MgGeSiO<sub>5</sub> (C2/c, #15)
functional: r2SCAN
Ge NQCC (absolute value): 49.4 MHz
highest ν<sub>NQR</sub>(Ge): 7.99 MHz
Si-site V<sub>zz</sub>: 1.44 ×10²¹ V/m²
EFG asymmetry (Si): 0.36

Y2MgSn9 (P4/mmm)
functional: r2SCAN
Y 4d partial density of states at the Fermi level per eV per Y atom: 0.51
Sn 5s partial density of states at the Fermi level per eV per Sn atom: 0.080
Sn 5p partial density of states at the Fermi level per eV per Sn atom: 0.34

ε1-Cu3Ge (Pmmn), +1% uniaxial strain along [100]
functional: PBEsol
calculated electronic band gap: 0.00 eV

K<sub>3</sub>Ta<sub>3</sub>O<sub>6</sub>(BO<sub>3</sub>)<sub>2</sub> (P-62m, #189), absolute temperature 300 K
functional: r2SCAN
median mean free path (MFP) of heat-conducting phonons: 3.4 nm
median group speed of heat-conducting phonon modes: 3.4 km/s
median heat-carrier lifetime: 1.1 ps